compound	space group	system	measured	method	remark	result
tetragonal Mg2MnO4	P4_122, no. 91	-	Mg2MnO4 (Fd-3m): density 3630 kg/m³, or 3.63 g/cm³	r2SCAN+U	-	energy above hull (E_hull) 0.0 meV atom⁻¹; density 3.88 g/cm³
cubic PdCu2Ag	Fm-3m, no. 225	-	-	r2SCAN	-	free-carrier plasma frequency 6.78 eV; Fermi-surface rms average of vF 9.37 ×10⁵ m/s; ρλ 10.3 ×10⁻¹⁶ Ω m²
monoclinic Ni2Pt8Ga	C2/m, no. 12	-	-	r2SCAN	-	DOS at EF with SOC 0.83 per eV per atom
Y2MgCo	P4/mmm	-	-	r2SCAN	-	volume-specific absorption cross-section σ_abs/V of a small sphere in H₂O (400–700 nm) 19 μm²/μm³; volume-specific absorption cross-section σ_abs/V of a small sphere in H₂O (700–1350 nm) 7.2 μm²/μm³
LaPt2Ga2	I4/mmm	-	-	r2SCAN	-	ε″ (interband, 3 eV) 13; ε″ (interband, 5 eV) 7.1
Pm-3m MgAu(111) on P4/nmm PrSF(001)	-	-	-	r2SCAN+rVV10 with HSE06 band edges	this method failed a lab check: a barrier's change between two metals on one substrate; 4f levels left out	ΦBn -0.317 eV; ΦBp 2.39 eV
monoclinic Cu3AsSe2S2	C2, no. 5	-	-	r2SCAN + SOC	The undoped crystal's own electrons and holes change the coefficient by 10 μV/K or more up to 10²¹ per cm³ at 300 K, up to 10²¹ at 600 K and up to 10²¹ at 900 K, and the second set's often at heavier doping and lower temperature too. Those values hang on the overlap, and on giving electrons and holes the same relaxation time. r2SCAN can close a real gap. HSE06 gives these bands a gap of 0.21 eV	undoped electrical conductivity over relaxation time along the third principal axis at 300 K 24 ×10¹⁸ per Ω m s; undoped electrical conductivity over relaxation time along the third principal axis at 600 K 27 ×10¹⁸ per Ω m s; undoped electrical conductivity over relaxation time along the third principal axis at 900 K 31 ×10¹⁸ per Ω m s
Hg3Cu	I4/mmm	-	-	PET-MAD-S 1.6 (machine-learned potential)	-	lowest optical phonon frequency at Γ (imaginary shown as negative) -35.93 1/cm
orthorhombic NaBaEuSi3O9	P2_12_12_1, no. 19	-	-	r2SCAN shifted to the HSE06 gap	-	RI (long-wavelength limit) 1.63; optical dielectric constant 2.65; refractive index at 589 nm 1.64; long-wavelength birefringence 0.015; double refraction for 589 nm light 0.017; Abbe number (νd) 60
SrZnOSe	Cmc21	-	-	r2SCAN	signs depend on the cell's orientation	r33^el -0.61 pm/V; r23^el 0.05 pm/V; r51^el 0.37 pm/V; r13^el 0.31 pm/V; r42^el 0.05 pm/V
monoclinic potassium tetrafluoroargentate(II) (K2AgF4)	P2_1/c, no. 14	at a temperature of 300 K	-	r2SCAN	-	median MFP of heat-carrying phonons 7.5 nm; median group velocity of heat-carrying phonons 1.9 km/s; median τph (heat carriers) 3.6 ps
interface of InAs0.875P0.125 with InAs0.5625P0.4375, coherently strained to (001)-oriented InAs	-	-	-	HSE06 + SOC	-	band offset CBM(second layer) − CBM(first layer) 0.141 eV; band offset VBM(first layer) − VBM(second layer) 0.0848 eV; computed bandgap of the first layer 0.382 eV; computed bandgap of the second layer 0.607 eV